tetragonal Mg<sub>4</sub>NiPt<sub>3</sub>(001) surface (space group #139), half a layer of Pt termination above 2 Mg by r2SCAN → shift of the outer Pt atoms toward the vacuum, relative to the slab midplane -0.23 Å
orthorhombic VNiAs (space group #62) by r2SCAN → DOS near E<sub>F</sub> (about ±0.4 eV) 0.657 states/eV per atom
tetragonal Y<sub>5</sub>AuZn<sub>4</sub> (space group #123) by r2SCAN → unscreened plasma frequency 3.66 eV, rms Fermi velocity ⟨v_F²⟩^(1/2) 3.76 ×10⁵ m/s, ρλ 15.1 ×10⁻¹⁶ Ω m², lowest free-carrier plasma energy 3.09 eV, largest principal plasma frequency 3.92 eV, ρ × λ (best axis) 13.5 ×10⁻¹⁶ Ω m²
tetragonal FePd<sub>2</sub>Au (space group #123) by PBEsol → DOS near E<sub>F</sub> (about ±0.2 eV) 0.669 states/eV per atom, Fermi velocity averaged over the Fermi surface 4.867 10⁵ m/s, spin polarisation in the vicinity of the Fermi level -57.93 %, arithmetic mean of the Voigt and Reuss shear moduli 60.25 GPa, Young's modulus (Voigt–Reuss–Hill average) 163.3 GPa, C<sub>11</sub> 280.2 GPa
Ca2YRh (space group Amm2) by r²SCAN+rVV10 → DOS at E<sub>F</sub> 0.58 per eV per atom
monoclinic Sr<sub>2</sub>NdTaO<sub>6</sub> (space group #14) by HSE06 (remark: 4f levels left out) → computed min. direct gap 5.44 eV, computed band gap with SOC 5.23 eV, computed lowest direct energy gap with spin–orbit effects 5.34 eV
Zr<sub>2</sub>CS MAX phase by r2SCAN → temperature coefficient of resistance (TCR) at room temperature 0.44 % per K, ρ(77 K) 1.3 uOhm cm, 8 nm wire resistivity at room temperature along the best of three axes 38 uOhm cm, current-weighted carrier mean free path ℓ (300 K) 20 nm, transport relaxation time τ<sub>tr</sub> (Drude model, 300 K) 28 fs, electron thermal conductivity k<sub>e</sub> at room temperature (WF law) 46 W/m-K
normal spinel NiAl<sub>2</sub>O<sub>4</sub>, As<sub>Al</sub> center, 25% As substitution by AM05 → DOS near E<sub>F</sub> (about ±0.4 eV) 0.526 states/eV per atom, spin polarisation in the vicinity of the Fermi level -77.69 %, net spin magnetisation per cell 3.709 μB, maximum local spin moment 1.360 μB